Calculations on tetragonal CaSc2Rh3 (P4/mmm) with HSE12s (remark: without LO-TO splitting) yield an ω_max(Γ) of 292 cm⁻¹. Calculations on monoclinic Ag2In2SiSe6 (Cc) with r²SCAN+rVV10 yield an energy spacing of the two uppermost valence bands of 0.08 eV. Calculations on Cs2SnAs2S6 (P-3m1) with r²SCAN+rVV10 yield a m_e* in the ab plane of 0.17 m0 and an electron effective mass m_e* along the c direction of 5.1 m0. Calculations on Sr2YWO6 (C2/m) with r²SCAN+U yield an antiferromagnetic ordering temperature of 24 K, a T_MFA of 57 K, a Weiss constant θ of -58 K, a spin wave (SW) bandwidth W_SW of 30 meV, a max. magnon speed of 21 km s⁻¹ and a velocity of the slowest spin waves of 1.2 km s⁻¹. With r2SCAN, we obtain for PbFCl-type NdSF a Fröhlich coupling constant α for electrons of 1.41, an electron polaron binding energy of 62 meV, a polaron mass for electrons of 0.52 m0, a hole–LO-phonon Fröhlich coupling α_h of 1.93, a binding energy E_pol of a hole polaron of 85 meV and a h⁺ polaron eff. mass of 1.0 m0. With r²SCAN with spin–orbit coupling, we obtain for holes in Sr2NbN3 (C2/c) a Seebeck coefficient S at T = 600 K and doping concentration 1e+18 cm⁻³ of 744 μV/K, a Seebeck coefficient S at T = 600 K and doping concentration 1e+19 cm⁻³ of 546 μV/K, a Seebeck coefficient S at T = 600 K and doping concentration 1e+20 cm⁻³ of 350 μV/K and a Seebeck coefficient S at T = 600 K and doping concentration 1e+21 cm⁻³ of 163 μV/K. Calculations on monoclinic SrLa7Cu4Sn4O24 (Pm) with r2SCAN yield a magnetic moment of 0.0 μ_B/atom. Calculations on hexagonal EuAuGe (P-6m2) with PBEsol (remark: doubtful) yield an electronic density of states near the Fermi level (within about 0.2 eV) of 1.631 states/eV per atom.